Computed values

Au1 Cd1 Cs1 S2 (space group Cmme, #67) | AM05 | volume of the conventional unit cell 574.4 Å³ | number of formula units Z 4
F6 Na1 Te1 Tl1 (space group P-31c, #163) | r²SCAN | cell volume V (Z = 2) 350.5 Å³
Al2Te3 (space group I41md) | SevenNet-l3i5 (machine-learned potential) | unit cell volume 729.9 Å³ | number of atoms in the cell 20 | volume per atom 36.49 Å³
hcp magnesium (space group P63/mmc, #194) | GGA-PBE | unit cell volume (2 atoms) 45.89 Å³
ZnSnSb2 (space group I-42d) | r²SCAN | unit cell volume (16 atoms) 504.6 Å³
GdAl2 (space group Fd-3m) | r²SCANh | cell volume V (Z = 8) 491.0 Å³ | volume per atom 20.46 Å³
Nb3Bi (space group Pm-3n) | GGA-PBEsol | conventional cell volume 149.7 Å³ | number of formula units Z 2 | volume per atom 18.71 Å³
bismuth oxyselenide (space group I4/mmm, #139) | LDA | volume of the conventional unit cell (10 atoms) 178.2 Å³ | volume per atom 17.82 Å³
Se4 Sn1 Tl2 Zn1 (space group I-42m, #121) | r²SCAN+rVV10 | unit cell volume 428.5 Å³ | number of formula units Z 2
RbScTe2 (space group R-3m) | HSE12 | unit cell volume (hexagonal axes) 408.6 Å³ | number of formula units Z 3
InAlPAs (space group R3m) | PET-OMat-S+D3(BJ) (machine-learned potential) | volume of the unit cell (hexagonal axes) 288.8 Å³ | number of atoms in the cell 12
Hf2 S7 Sb2 (space group Imm2, #44) | r²SCAN+rVV10 | volume of the conventional unit cell (22 atoms) 559.2 Å³
titanium orthosilicate (space group Cmmm, #65) | MS2 | unit cell volume (Z = 2) 110.5 Å³
Ag1 As4 Ba4 Li3 (space group Imm2, #44) | r²SCAN | volume of the unit cell 658.7 Å³ | number of atoms in the cell 24
As1 Ca1 Pd1 (space group Amm2, #38) | PET-OMat-S (machine-learned potential) | unit cell volume 129.1 Å³ | number of formula units Z 2
alpha-Ti3C2Si | r²SCAN | cell volume V 144.1 Å³ | number of atoms in the cell 12
orthorhombic rubidium perchlorate | r²SCAN | unit cell volume (Z = 4) 400.3 Å³
Ge3 Sn1 (space group P3m1, #156) | GFN1-xTB (tight binding) | unit-cell volume 104.6 Å³ | number of formula units Z 1
Ag4 La3 Pd4 (space group Immm, #71) | HSE | unit cell volume (Z = 2) 490.7 Å³
Hf1 In4 Sc1 (space group F-43m, #216) | GGA-PBEsol | unit cell volume (Z = 4) 527.6 Å³
CaPb (space group P4/mmm) | GGA-PBEsol | unit cell volume 57.33 Å³ | number of formula units Z 1
B1 beryllium oxide | r²SCAN | unit-cell volume (Z = 4) 47.44 Å³ | volume per atom 5.930 Å³
Be1 Mg1 P4 Sn2 (space group I-4, #82) | r²SCAN | conventional cell volume (16 atoms) 357.1 Å³
Ca1 Mo2 O8 Pa1 (space group I-4, #82) | r²SCAN+U | volume of the conventional unit cell (24 atoms) 295.4 Å³
Hf1 Te8 V1 Zr2 (space group P2/m, #10) | rVV10 | cell volume V (12 atoms) 362.1 Å³
Au1 H2 Na1 S2 (space group Pm, #6) | r²SCAN | unit cell volume (6 atoms) 104.6 Å³ | volume per atom 17.44 Å³
ZnCd3Te3S (space group Cm) | r²SCAN | cell volume (16 atoms) 492.2 Å³
Au2 Ca5 Cd1 (space group I4/mcm, #140) | r²SCAN | volume of the unit cell (32 atoms) 939.2 Å³ | volume per atom 29.35 Å³
ordered Mg0.8Hg0.2S0.4Se0.6 (space group R3m, #160) | GGA-PBEsol | unit cell volume (hexagonal axes, 30 atoms) 756.1 Å³ | volume per atom 25.20 Å³
Pu1 Zn2 (space group Fd-3m, #227) | MACE-MPA-0 (machine-learned potential) | cell volume 458.3 Å³ | number of formula units Z 8
fluorite-type tin dioxide (space group Fm-3m, #225) | PBE+SOC | unit cell volume 135.2 Å³ | number of atoms in the cell 12
Ge3 Pb1 Si2 Sn4 (space group R3m, #160) | PET-OMAD-S (machine-learned potential) | volume of the unit cell (hexagonal axes, Z = 3) 853.8 Å³ | volume per atom 28.46 Å³